First-principles data

At the SevenNet-l3i5+D3(BJ) (machine-learned potential) level, Cl1 F1 I1 La1 in R3m shows a unit cell volume (hexagonal axes, Z = 3) of 329.5 Å³ and a volume per atom of 27.46 Å³. According to HSE12s, Co3 Nb2 Si1 in P6_3/mmc has a unit cell volume (12 atoms) of 147.8 Å³. According to rev-vdW-DF2, WTiS3Te in P3m1 has a unit cell volume (6 atoms) of 120.6 Å³. According to PBE, As1 Ga3 Sb2 in P-4m2 has a unit cell volume (12 atoms) of 340.7 Å³. According to r²SCAN+rVV10, Ag2 Sb1 Se1 Te2 in Cmc2_1 has a unit cell volume (Z = 4) of 703.0 Å³ and a volume per atom of 29.29 Å³. According to r2SCAN, silica in P-62c has a unit cell volume of 337.7 Å³ and a number of atoms in the cell of 18. At the r²SCAN+U+rVV10 level, tungsten oxytrichloride in C2 shows a unit cell volume (Z = 8) of 1014 Å³. At the PBE level, rock-salt cadmium sulphide shows a unit cell volume of 165.2 Å³ and a number of formula units Z of 4. At the PET-OMAD-S (machine-learned potential) level, Cs2 H6 Si1 in Fm-3m shows a unit cell volume of 585.8 Å³ and a number of formula units Z of 4. At the AM05 level, Pb2SnTe4 in Ama2 shows a unit cell volume of 967.9 Å³ and a number of atoms in the cell of 28. At the LDA level, Br1 I1 Li4 O1 in I4mm shows a unit cell volume of 220.2 Å³ and a number of formula units Z of 2. At the r2SCAN level, In1 Pd2 Sr1 in R-3m shows a unit cell volume (hexagonal axes, Z = 3) of 287.6 Å³. At the HSE06 level, Ga2 S2 Se2 Zn1 in C2 shows a unit cell volume of 317.7 Å³ and a number of atoms in the cell of 14. At the PBEsol+D3 level, ZB gallium arsenide shows a unit cell volume (8 atoms) of 182.2 Å³. According to PET-OMAD-S (machine-learned potential), Pb1 Te2 Zn1 in R3m has a unit cell volume (hexagonal axes, 12 atoms) of 428.5 Å³. At the MACE-MPA-0+D3(BJ) (machine-learned potential) level, ordered LuTa0.5Nb0.5O4 in P2 shows a unit cell volume (12 atoms) of 141.4 Å³. At the r²SCAN+rVV10 level, magnesium phosphide in P-3m1 shows a unit cell volume of 96.60 Å³, a number of formula units Z of 1 and a volume per atom of 19.32 Å³. According to MACE-MPA-0 (machine-learned potential), orthorhombic platinum silicide in Pnma has a unit cell volume (8 atoms) of 121.4 Å³. According to PBEsol, Cu2 La1 Te4 Y1 in C2/m has a unit cell volume (16 atoms) of 435.5 Å³. At the r2SCAN level, La1 Li1 Sb2 in P2_1/m shows a unit cell volume of 216.0 Å³ and a number of atoms in the cell of 8. At the r²SCAN+D3(BJ) level, Ni2Se3S in Cm shows a unit cell volume (12 atoms) of 206.2 Å³. According to r2SCAN, Hf1 O12 Sr4 V3 in Im-3m has a unit cell volume of 479.6 Å³ and a number of atoms in the cell of 40. According to r2SCAN, Eu1 La2 O2 in I4/mmm has a unit cell volume (10 atoms) of 307.9 Å³ and a volume per atom of 30.79 Å³. At the LDA level, As1 Mg3 Sb1 in C2/m shows a unit cell volume (Z = 4) of 454.3 Å³. At the r²SCAN+rVV10 level, TbBiTe3 in R3m shows a unit cell volume (hexagonal axes, Z = 3) of 518.5 Å³. According to vdW-DF-cx, Re1 Tc1 Te4 in P-1 has a unit cell volume (12 atoms) of 298.3 Å³. According to r2SCAN, Ca1 Rh5 Sc4 in P4/mmm has a unit cell volume of 171.4 Å³ and a number of atoms in the cell of 10. At the LDA level, cristobalite-type aluminium phosphate in I-4 shows a unit cell volume (Z = 2) of 183.8 Å³ and a volume per atom of 15.32 Å³. According to HSE06, LaCoAlGa in Cmc21 has a unit cell volume (Z = 4) of 297.1 Å³. According to SevenNet-0 (machine-learned potential), Cu3 Rb2 S4 in Fmmm has a unit cell volume (36 atoms) of 865.5 Å³. According to r²SCAN+rVV10, YBi2O4Cl in P4/mmm has a unit cell volume of 131.4 Å³ and a number of formula units Z of 1. According to r2SCAN, K1 O2 V1 in P4_12_12 has a unit cell volume (16 atoms) of 257.6 Å³.